formula  space group  case  method  remark  result
BaPtGe2  Cmcm  -  DFT (r2SCAN)  metallic, and in good metals electrons carry most of the heat  B/G ratio 2.18; longitudinal speed of sound 3.80 km/s; transverse elastic wave velocity vt 2.03 km/s; average elastic wave velocity vm 2.27 km/s; Debye temp. 236 K; amorphous limit of the lattice thermal conductivity 0.54 W m-1 K-1
FeRu  P4/mmm  -  DFT (r2SCAN)  -  interband ε2 at 3 eV 24; interband ε2 at 5 eV 7.5
Cu2HgSiSTe2Se  Cm  shear strain of +3.6% between the [001] and [010] directions  SOGGA  -  strain energy Es 2.361 meV atom⁻¹; shear component of the stress tensor 0.892 GPa
La2CoNi  R3m  -  r²SCAN+rVV10  -  worst-axis resistivity scaling figure of merit ρ0 × λ 33.9 ×10⁻¹⁶ Ω m²